We ran MACE-MPA-0 (machine-learned potential) on Hf2W2N3 (Imm2) and found that its cell volume V is 170.4 Å³, its number of formula units Z is 2 and its volume per atom is 12.17 Å³.

When hexagonal barium zirconium sulfide (P63/mmc, hexagonal) is calculated with SevenNet-0 (machine-learned potential), the unit-cell volume is 260.1 Å³, the number of atoms in the cell is 10 and the volume per atom is 26.01 Å³.

When orthorhombic CaMn2O3 (Cmmm, orthorhombic) is calculated with HSE, the unit cell volume is 158.6 Å³ and the number of formula units Z is 2.

We ran r²SCAN on Hf2Pt2GaBi (I-42d) and found that its unit cell volume is 505.0 Å³, its number of formula units Z is 4 and its volume per atom is 21.04 Å³.

We ran PBE+D3(BJ) on WMoS4 (Pm) and found that its cell volume V is 103.6 Å³ and its number of formula units Z is 1.

We ran r2SCAN+rVV10 on monoclinic Rb3Pa2UAs6 (C2/m, monoclinic) and found that its cell volume is 743.8 Å³ and its number of atoms in the cell is 24.

We ran LDA on hexagonal Hf2Mn2Al3 (P6/mmm, hexagonal) (remark: not the ground state) and found that its cell volume V (Z = 1) is 105.2 Å³ and its volume per atom is 15.02 Å³.

When monoclinic AgSbS3 (C2/m, monoclinic) is calculated with PET-MAD-S 1.6 (machine-learned potential), the conventional cell volume (20 atoms) is 514.2 Å³.